First-principles data

Formula; Symmetry; Case; Theory; Remark; Result
intermetallic ZrTi2V6; C2/m; -; GGA-PBEsol; -; θ_D from the mean sound velocity 297.6 K
NaFeO2; Pna21; -; r2SCAN+U; -; "hole mass parallel to the c-axis 4.2 mₑ; hole effective mass along [100] 5.0 mₑ; hole effective mass along the b axis 8.1 mₑ"
KSnPS4; P21/c; Va_S defect, atomic position 4e: 0.13, 0.08, 0.93; r2SCAN with HSE06 band edges; further charges may be stable; "zero-phonon line (ZPL) for electron capture at q = +2 1.85 eV; Franck-Condon shift d_FC for capture of an electron by a center of charge +2 1.09 eV; mean energy of the phonons coupled to electron capture by a center of charge +2 21 meV; lower limit of the Huang-Rhys parameter for electron capture at q = +2 52.2; classical electron capture barrier ΔE_b (initial charge +2) 0.13 eV; emission maximum assuming radiative electron capture by a center of charge +2 0.76 eV"
SrGeS2; Pmc21; -; r²SCAN; -; "ω_max 380 1/cm; ω_LO,max at Γ 380 1/cm; average phonon frequency ⟨ω⟩ 169 1/cm; Debye temperature θ_D from the average phonon frequency 325 K; maximum phonon gap width Δω_max 57 1/cm; vibrational energy at 0 K 31.5 meV atom⁻¹"
BaBiSeS; R3m; at the lattice parameters of CaBiSeS; mBEEF; -; "mean density of states in a window of roughly ±0.2 eV centred on E_F 0.458 states/eV per atom; mean Fermi velocity ⟨v_F⟩ 4.767 10⁵ m/s"
Ga7NP6; R3m; -; PET-OMat-S (machine-learned potential); -; lowest optical-branch frequency at the BZ center (negative for an imaginary mode) 43.47 1/cm
BeInAlSe3S; P1; -; mBEEF; -; ΔE_mix vs. I-4 BeInAlSe4 and I-4 BeInAlS4 3.983 meV atom⁻¹
Ca3In; P63/mmc; -; r²SCAN; -; net magnetic moment μ 0.2 Bohr magnetons per atom
strontium iridium fluoride (SrIrF6); R-3; -; r²SCAN; -; heat of formation -2.6 eV per atom
calcium nickel oxide (Ca4NiO6); R-3c; Nd_Ca defect, atomic position 18e: 0.37, 0, 0.25; r2SCAN with HSE06 band edges; "further charges may be stable; 4f levels left out"; "transition level ε(+1/0) measured from the VBM 2.12 eV; transition level ε(+1/0) measured down from the CBM 0.92 eV"
thallium hafnium selenide (Tl2HfSe3); P21/m; Se_i defect, in the growth regime where the defect forms most readily; r2SCAN+rVV10 with HSE06 band edges; further charges may be stable; "E_f(q = 0, E_F = E_VBM) 1.27 eV; E_f(q = -1, E_F = E_VBM) 2.16 eV; E_f(q = -2, E_F = E_VBM) 2.64 eV"
Na3InP2; Ibam; -; GGA-PBEsol; -; "m_h* (harmonic average over directions) 0.340 mₑ; Voigt–Reuss–Hill shear modulus 8.71 GPa; isotropic Young's modulus in the Voigt–Reuss–Hill (VRH) scheme 22.76 GPa; Poisson's ratio (Voigt–Reuss–Hill average) 0.306; v_L (polycrystal) 3.343 km s⁻¹"